Q: What does r²SCAN give for Ni<sub>2</sub>Rh<sub>3</sub>Ir [No. 123]?
A: The average atomic basin volume of nickel from Bader analysis is 10.6 Å³, the average atomic basin volume of rhodium from Bader analysis is 14.0 Å³ and the average atomic basin volume of iridium from Bader analysis is 14.4 Å³.

Q: What does r²SCAN give for BaAl<sub>3</sub>Ge<sub>2</sub> [No. 12]?
A: The average atomic basin volume of barium from Bader analysis is 28.4 Å³, the average atomic basin volume of aluminum from Bader analysis is 13.8 Å³ and the average atomic basin volume of germanium from Bader analysis is 35.5 Å³.

Task: estimate the r²SCAN result for LaScW<sub>2</sub>C<sub>3</sub> [No. 8].
Answer: average atomic basin volume of lanthanum from Bader analysis 19.8 Å³, average atomic basin volume of scandium from Bader analysis 11.0 Å³, average atomic basin volume of tungsten from Bader analysis 16.7 Å³ and average atomic basin volume of carbon from Bader analysis 13.5 Å³

Q: What does r²SCAN give for Pd6CuSb [P4/mmm]?
A: The average atomic basin volume of palladium from Bader analysis is 15.5 Å³, the average atomic basin volume of copper from Bader analysis is 11.6 Å³ and the average atomic basin volume of antimony from Bader analysis is 16.6 Å³.

Task: estimate the r2SCAN+rVV10 result for PbSn2Cl6 [P21/c].
Answer: average atomic basin volume of lead from Bader analysis 25.4 Å³, average atomic basin volume of tin from Bader analysis 23.2 Å³ and average atomic basin volume of chlorine from Bader analysis 28.7 Å³

Task: estimate the r²SCAN result for CoTiS2 [Pnma].
Answer: average atomic basin volume of cobalt from Bader analysis 12.0 Å³, average atomic basin volume of titanium from Bader analysis 9.5 Å³ and average atomic basin volume of sulfur from Bader analysis 19.9 Å³

Q: What does r²SCAN give for Ca<sub>4</sub>Mg<sub>3</sub>Au [No. 123]?
A: The average atomic basin volume of calcium from Bader analysis is 17.1 Å³, the average atomic basin volume of magnesium from Bader analysis is 41.6 Å³ and the average atomic basin volume of gold from Bader analysis is 39.1 Å³.

Q: What does r²SCAN give for PTe<sub>2</sub>O<sub>7</sub> [No. 29]?
A: The average atomic basin volume of phosphorus from Bader analysis is 2.8 Å³, the average atomic basin volume of tellurium from Bader analysis is 14.8 Å³ and the average atomic basin volume of oxygen from Bader analysis is 15.1 Å³.

Q: What does r²SCAN give for Hg<sub>2</sub>VO<sub>3</sub>(PO<sub>4</sub>) [No. 8]?
A: The average atomic basin volume of mercury from Bader analysis is 18.8 Å³, the average atomic basin volume of vanadium from Bader analysis is 7.6 Å³, the average atomic basin volume of phosphorus from Bader analysis is 2.8 Å³ and the average atomic basin volume of oxygen from Bader analysis is 15.0 Å³.

Q: What does r²SCAN give for RbPbRhF<sub>6</sub> [No. 74]?
A: The average atomic basin volume of rubidium from Bader analysis is 27.8 Å³, the average atomic basin volume of lead from Bader analysis is 21.1 Å³, the average atomic basin volume of rhodium from Bader analysis is 12.2 Å³ and the average atomic basin volume of fluorine from Bader analysis is 15.4 Å³.

Task: estimate the r2SCAN+U result for Tl<sub>5</sub>Np<sub>2</sub>Cl<sub>12</sub> [No. 1].
Answer: average atomic basin volume of thallium from Bader analysis 34.0 Å³, average atomic basin volume of neptunium from Bader analysis 20.0 Å³ and average atomic basin volume of chlorine from Bader analysis 34.5 Å³

Q: What does r2SCAN+rVV10 give for C<sub>8</sub>H<sub>16</sub>BrCoN<sub>4</sub>O<sub>5</sub> [No. 11]?
A: The average atomic basin volume of nitrogen from Bader analysis is 9.7 Å³, the average atomic basin volume of hydrogen from Bader analysis is 5.2 Å³, the average atomic basin volume of cobalt from Bader analysis is 7.7 Å³, the average atomic basin volume of carbon from Bader analysis is 9.3 Å³, the average atomic basin volume of oxygen from Bader analysis is 15.2 Å³ and the average atomic basin volume of bromine from Bader analysis is 38.8 Å³.

Q: What does r2SCAN+rVV10 give for Pt<sub>2</sub>Te<sub>4</sub>Cl [No. 166]?
A: The average atomic basin volume of platinum from Bader analysis is 21.1 Å³, the average atomic basin volume of tellurium from Bader analysis is 26.1 Å³ and the average atomic basin volume of chlorine from Bader analysis is 27.5 Å³.

Q: What does r²SCAN give for La4ZnSn8 [Pmm2]?
A: The average atomic basin volume of lanthanum from Bader analysis is 24.6 Å³, the average atomic basin volume of zinc from Bader analysis is 17.9 Å³ and the average atomic basin volume of tin from Bader analysis is 32.3 Å³.

Task: estimate the r²SCAN result for Ag<sub>4</sub>In<sub>3</sub>Sn<sub>2</sub> [No. 12].
Answer: average atomic basin volume of silver from Bader analysis 21.4 Å³, average atomic basin volume of indium from Bader analysis 23.6 Å³ and average atomic basin volume of tin from Bader analysis 25.8 Å³

Q: What does r²SCAN give for Ag<sub>2</sub>Au<sub>8</sub>In<sub>3</sub> [No. 12]?
A: The average atomic basin volume of silver from Bader analysis is 16.2 Å³, the average atomic basin volume of gold from Bader analysis is 20.7 Å³ and the average atomic basin volume of indium from Bader analysis is 16.9 Å³.